DFT results

[DFT-HSE06] SiYTaON glass (30.5 at.% Si, 3.6 at.% Y, 1.8 at.% Ta, 50.7 at.% O and 13.5 at.% N) (remark: a learned potential made the glass): theoretical band gap including tail states = 4.347 eV
[LAK] Tl3AsS3 (R3m), +0.8% biaxial strain in the (0001) plane: strain energy Es = 0.228 meV per atom, average in-plane normal stress (+ tensile, − compressive) = 0.199 GPa
[DFT-r2SCAN] Al5Rh6Hf (Cmmm): ρλ along the worst axis = 32.8 ×10⁻¹⁶ Ω m²
[r2SCAN with hybrid band edges] a-La0.7Si0.3O1.65/ML MoSe2 interface (remark: a learned potential made the glass; this method failed its lab check): electron tunneling barrier = 3.182 eV, hole tunneling barrier = 1.05 eV
[DFT-r2SCAN] TiUBaO6 (P2_1/c), (001) face, O-terminated, with O and U beneath: vertical relaxation of surface oxygen (negative towards the centre of the slab) = 0.03 angstrom
[DFT-r2SCAN] RhOsLaB2 (F222): ε2^inter(0.5 eV) = 36, ε2^inter(0.75 eV) = 24, ε2^inter(1 eV) = 19, ε2^inter(1.25 eV) = 14, ε2^inter(1.5 eV) = 15, ε2^inter(2 eV) = 19
[r2SCAN+rVV10] ordered K0.25Na0.5Li0.25Br (Cmcm): volume per atom = 27.3 Å3/atom
[r2SCAN with HSE06 band edges] Sc2SrF8 (C2/m), interstitial Sr (Sr_i), in the growth that favours it most (remark: further charges may be stable): midgap formation energy = 0.18 eV